crystal & space group & system & theory & formation energy with Fermi level in mid gap [eV] \\
\hline
Sr₂VN₃ & C2/c, monoclinic & hydrogen at an interstitial site, in the growth that favours it most & r2SCAN with HSE06 band edges & 0.65 \\
Hf₃GeO₈ & I4̄2m, tetragonal & oxygen interstitial, in the growth that favours it most & r2SCAN with HSE06 band edges & 2.03 \\